Simulation summary

compound & space group & theory & result \\
\hline
CuAu-ordered copper indium disulfide & P-4m2 & DFT-LDA & unit cell volume (4 atoms) 81.23 Å³ \\
MnIr2Si & Fm-3m & OFR2 & unit-cell volume (16 atoms) 213.0 Å³ \\
KVMoCl6 & P3 & r2SCAN+rVV10 & volume of the conventional unit cell (9 atoms) 241.3 Å³ \\
SiTe2 & I-42d & DFT (PBEsol) & unit cell volume (12 atoms) 388.8 Å³; volume per atom 32.40 Å³ \\
CuMg2InSe4 (copper magnesium indium selenide) & I-42m & r2SCAN meta-GGA & unit-cell volume (16 atoms) 407.0 Å³ \\
intermetallic Ta3Ir2 & P4/mmm & PET-OMAD-S (machine-learned potential) & unit cell volume (Z = 2) 161.2 Å³; volume per atom 16.12 Å³ \\
AgAlTe2 & Amm2 & r2SCAN+D3(BJ)-ATM & cell volume (8 atoms) 219.0 Å³ \\
Ba2NiVO6 (barium nickel vanadium oxide) & P4/mmm & DFT (PBE) & volume of the conventional unit cell 128.0 Å³; number of atoms in the cell 10 \\
intermetallic CrRh4RuAl2 & P4/mmm & r2SCAN meta-GGA & conventional cell volume (8 atoms) 108.8 Å³ \\
VW4Si10 (vanadium tungsten silicide) & Fmmm & PET-OMat-S (machine-learned potential) & conventional cell volume (Z = 4) 812.9 Å³; volume per atom 13.55 Å³ \\
Tl4PbSe3 & I4/mcm & r2SCAN+rVV10 & unit cell volume (Z = 4) 904.0 Å³ \\
Y3ZnGa12 & P4/mmm & r2SCAN meta-GGA & unit-cell volume 298.4 Å³; number of atoms in the cell 16 \\
K2Fe2O7B2 & P321 & r2SCAN+U & volume of the conventional unit cell 571.7 Å³; number of atoms in the cell 39 \\
Mg3ZnO4 (magnesium zinc oxide) & I-42m & SOGGA & cell volume V 189.6 Å³; number of formula units Z 2 \\
Ta2CN & I4_1/amd & r2SCAN meta-GGA & conventional cell volume (16 atoms) 174.6 Å³ \\
BiSeCl & Pnma & MACE-MPA-0 (machine-learned potential) & conventional cell volume (Z = 4) 398.4 Å³; volume per atom 33.20 Å³ \\